WAuSe3 in P2 by r2SCAN+rVV10 → volume 24.8 Å³ per atom
chalcopyrite CdSiSb2, silicon self-interstitial (Si_i) by r2SCAN+rVV10 with HSE06 band edges → zero phonon line (electron capture at charge +2) 0.59 eV, relaxation energy (electron capture at charge +2) 0.10 eV, mean phonon energy (electron capture at charge +2) 17 meV, lower bound on the Huang Rhys factor (electron capture at charge +2) 6.2, classical barrier to nonradiative capture (electron capture at charge +2) 0.55 eV, emission peak if radiative (electron capture at charge +2) 0.48 eV
Ti2Gd3NaSb2O14 in C2/m by r2SCAN → energy above hull 0.0 meV/atom, cohesive energy 5.99 eV/atom, density 6.49 g/cm³, formation energy with spin-orbit coupling -2.922 eV/atom
δ-Al3FeSi2 in Pbcn, zinc substitutional on silicon (ZnSi), on 1 of 8 sublattice sites by LDA → substitution energy 0.58 eV